Computed values

InGaAs2(110) covered by ZrC by r2SCAN with HSE06 band edges (remark: this method failed a lab check: a barrier's change between two contacts on one III–V crystal; this method failed a lab check: a barrier's change between two nitrides or other such compounds on Si or Ge) -> n-type Schottky barrier -0.19 eV, p-type Schottky barrier 0.71 eV
bct In(101) on a cubic GaSb(111)B substrate, coincidence cell 2 by r2SCAN+rVV10 with HSE06 band edges (remark: this method failed a lab check: a barrier's change between two metals on one substrate) -> n-type Schottky barrier 0.647 eV, p-type Schottky barrier -0.0331 eV; vs observed: In on GaSb: Schottky barrier for electrons 0.6 eV (300 K, n-type, highest reported value)
P63/mmc Pt2Si3(10-10) on Pca21 CoAsS(010) by r2SCAN+rVV10 with HSE06 band edges (remark: this method failed a lab check: a barrier's change between two metals on one substrate) -> n-type Schottky barrier 0.63 eV, p-type Schottky barrier 1.16 eV
InP(100) covered by Y5Ge3 by r2SCAN with HSE06 band edges (remark: this method failed its lab check) -> n-type Schottky barrier 0.20 eV, p-type Schottky barrier 1.14 eV
Cr3Ge on AlGaN2(0001) by r2SCAN with HSE06 band edges (remark: this method failed its lab check) -> n-type Schottky barrier 1.18 eV, p-type Schottky barrier 3.01 eV
CsCl-type HoRh(110) on a SiO2(100) [P41212] substrate by r2SCAN+rVV10 with HSE06 band edges (remark: this method failed a lab check: a barrier's change between two metals on one substrate; 4f levels left out) -> n-type Schottky barrier 2.73 eV, p-type Schottky barrier 4.82 eV
cubic Ir(100) on an orthorhombic CaTiO3(010) substrate by r2SCAN+rVV10 with HSE06 band edges (remark: this method failed a lab check: a barrier's change between two metals on one substrate) -> n-type Schottky barrier 0.790 eV, p-type Schottky barrier 3.14 eV
orthorhombic Ni2Si(001) on a B3 AlSb(110) substrate by r2SCAN+rVV10 with HSE06 band edges (remark: this method failed a lab check: a barrier's change between two metals on one substrate) -> n-type Schottky barrier 0.865 eV, p-type Schottky barrier 0.689 eV
fcc Cu(111) on a hexagonal InGaO3(0001) substrate by r2SCAN+rVV10 with HSE06 band edges (remark: this method failed a lab check: a barrier's change between two metals on one substrate) -> n-type Schottky barrier -0.233 eV, p-type Schottky barrier 3.53 eV
P63/mmc Cr2AlC(0001) on Pnma SrTa2O6(101) by r2SCAN+rVV10 with HSE06 band edges (remark: this method failed a lab check: a barrier's change between two metals on one substrate) -> n-type Schottky barrier 0.72 eV, p-type Schottky barrier 4.08 eV
Fm-3m Au(111) on R-3m LaCuO2(01-12) by r2SCAN+rVV10 with HSE06 band edges (remark: this method failed a lab check: a barrier's change between two metals on one substrate) -> n-type Schottky barrier 2.09 eV, p-type Schottky barrier 1.73 eV
monolayer Sb2Te3/Ir(111) by r2SCAN+rVV10 with HSE06 band edges (remark: this method failed a lab check: a barrier's change between two contacts, against spectra) -> n-type Schottky barrier -0.157 eV, p-type Schottky barrier 0.891 eV
monolayer MoTe2 on 1T-TaS2 by r2SCAN+rVV10 with HSE06 band edges (remark: this method failed a lab check: a barrier's change between two contacts, against spectra) -> n-type Schottky barrier 1.158 eV, p-type Schottky barrier 0.218 eV
GaAs(110) covered by MoIr by r2SCAN with HSE06 band edges (remark: this method failed its lab check) -> n-type Schottky barrier 0.45 eV, p-type Schottky barrier 0.77 eV
B1 NdS(100) on a rock-salt NiO(100) substrate by r2SCAN+rVV10 with HSE06 band edges (remark: this method failed a lab check: a barrier's change between two metals on one substrate; 4f levels left out) -> n-type Schottky barrier 2.41 eV, p-type Schottky barrier 2.22 eV
body-centered cubic V(100) on a tetragonal HgCdTe2(001) [zincblende (100)] substrate by r2SCAN+rVV10 with HSE06 band edges (remark: this method failed a lab check: a barrier's change between two metals on one substrate) -> n-type Schottky barrier -0.114 eV, p-type Schottky barrier 0.547 eV
cubic TmAu(110) on a t-ZrO2(001) substrate by r2SCAN+rVV10 with HSE06 band edges (remark: this method failed a lab check: a barrier's change between two metals on one substrate; 4f levels left out) -> n-type Schottky barrier 0.80 eV, p-type Schottky barrier 4.89 eV
amorphous Ta0.9Sr0.1O2.35 on 4H-SiC by r2SCAN with hybrid band edges (remark: a learned potential made the glass; this method failed a lab check: barrier for electrons) -> E_c(Ta0.9Sr0.1O2.35) - E_c(4H-SiC) 0.249 eV
body-centered cubic Ta(110) on a rhombohedral ZnSnO3(11-20) substrate by r2SCAN+rVV10 with HSE06 band edges (remark: this method failed a lab check: a barrier's change between two metals on one substrate) -> n-type Schottky barrier -0.346 eV, p-type Schottky barrier 3.49 eV
InAlP2(001) covered by PdAs2 by r2SCAN with HSE06 band edges (remark: this method failed its lab check) -> n-type Schottky barrier 1.33 eV, p-type Schottky barrier 0.90 eV
Hf5Si3 on GaN(10-10) by r2SCAN with HSE06 band edges (remark: this method failed its lab check) -> n-type Schottky barrier 0.87 eV, p-type Schottky barrier 2.29 eV
face-centered cubic Al(100) on a cubic SnF3(100) substrate by r2SCAN+rVV10 with HSE06 band edges (remark: this method failed a lab check: a barrier's change between two metals on one substrate) -> n-type Schottky barrier 0.540 eV, p-type Schottky barrier 3.43 eV
AlGaSb2(110) covered by ScGa2 by r2SCAN with HSE06 band edges (remark: this method failed its lab check) -> n-type Schottky barrier 0.33 eV, p-type Schottky barrier 0.52 eV
monolayer PdS2 on Nb2CS2 by r2SCAN+rVV10 with HSE06 band edges (remark: this method failed a lab check: a barrier's change between two contacts, against spectra) -> n-type Schottky barrier 1.50 eV, p-type Schottky barrier 0.737 eV
Pt on AlN(0001) by r2SCAN with HSE06 band edges (remark: this method failed its lab check) -> n-type Schottky barrier 3.48 eV, p-type Schottky barrier 2.13 eV; vs observed: Pt on AlN: Schottky barrier for electrons 0.9 eV (film, 293 K, apparent barrier, ideality factor 5.5, Si-doped n-type, 2 nm GaN cap, forward I-V)
Ag(111) on TiO2(110) (brookite structure) by r2SCAN+rVV10 with HSE06 band edges -> n-type Schottky barrier 0.40 eV; vs observed: Ag on TiO2: Schottky barrier for electrons 0.9 eV (film, approximate, after annealing at 250 C in air, I-V)
Zn0.6Hf0.4O1.4/Si by r2SCAN with hybrid band edges (remark: a learned potential made the glass; this method failed its lab check) -> E_c(Zn0.6Hf0.4O1.4) - E_c(Si) 0.155 eV, E_v(Si) - E_v(Zn0.6Hf0.4O1.4) 3.345 eV
monolayer ZrSe3/NbSe2 by r2SCAN+rVV10 with HSE06 band edges (remark: this method failed a lab check: a barrier's change between two contacts, against spectra) -> n-type Schottky barrier 0.996 eV, p-type Schottky barrier 0.228 eV
hexagonal Nb4AlC3(0001) on a hexagonal AlN(0001)A substrate by r2SCAN+rVV10 with HSE06 band edges (remark: this method failed a lab check: a barrier's change between two metals on one substrate) -> n-type Schottky barrier 2.52 eV, p-type Schottky barrier 3.12 eV
Si(110) covered by Hf5Si3, with interfacial Se by r2SCAN with HSE06 band edges (remark: this method failed its lab check) -> n-type Schottky barrier 0.70 eV, p-type Schottky barrier 0.42 eV
amorphous Zr0.9Hf0.1O2 on 3C-SiC by r2SCAN with hybrid band edges (remark: a learned potential made the glass; this method failed its lab check) -> E_c(Zr0.9Hf0.1O2) - E_c(3C-SiC) 2.061 eV, E_v(3C-SiC) - E_v(Zr0.9Hf0.1O2) 1.294 eV
Nb0.7Al0.3O2.2/GaP by r2SCAN with hybrid band edges (remark: a learned potential made the glass; this method failed its lab check) -> E_c(Nb0.7Al0.3O2.2) - E_c(GaP) 0.518 eV, E_v(GaP) - E_v(Nb0.7Al0.3O2.2) 3.042 eV